Q: What does PET-OMat-S (machine-learned potential) give for CaPb2Si2Zr (Imm2, No. 44)?
A: The cell volume V (12 atoms) is 308.9 Å³.

Q: What does PBEsol give for Sc5Sn3 (P63/mcm, No. 193)?
A: The cell volume is 362.6 Å³, the number of atoms in the cell is 16 and the volume per atom is 22.66 Å³.

Q: What does HSEsol give for CuNaS2Zn (P3m1, No. 156)?
A: The conventional cell volume (Z = 1) is 89.10 Å³ and the volume per atom is 17.82 Å³.

Task: estimate the PBEsol result for SrCa5SnGeO2 (Amm2).
Answer: unit cell volume 436.9 Å³ and number of atoms in the cell 20

Task: estimate the r2SCAN result for NbSi4Ti3 (Pmm2, No. 25).
Answer: unit cell volume (Z = 1) 120.9 Å³ and volume per atom 15.11 Å³

Q: What does PET-OMat-S (machine-learned potential) give for cubic BTO?
A: The volume of the conventional unit cell is 65.62 Å³ and the number of atoms in the cell is 5.

Task: estimate the MACE-MPA-0 (machine-learned potential) result for Pb2SnTiO6 (Fm-3m).
Answer: volume of the unit cell 530.6 Å³ and number of formula units Z 4

Task: estimate the AM05 result for AlBr6La (Fm-3m, No. 225).
Answer: unit cell volume 1260 Å³, number of atoms in the cell 32 and volume per atom 39.38 Å³

Task: estimate the r2SCAN result for CeCdTl (P63/mmc).
Answer: unit cell volume (6 atoms) 163.8 Å³

Q: What does rVV10 give for ZnP2 (zinc diphosphide) (P-3m1, No. 164)?
A: The volume of the conventional unit cell is 50.76 Å³ and the number of atoms in the cell is 3.

Q: What does AM05 give for CdZn3Te4 (Amm2)?
A: The cell volume is 473.4 Å³ and the number of atoms in the cell is 16.

Q: What does PBEsol give for GaIr2Pa (P63/mmc, No. 194)?
A: The volume of the unit cell is 142.3 Å³ and the number of atoms in the cell is 8.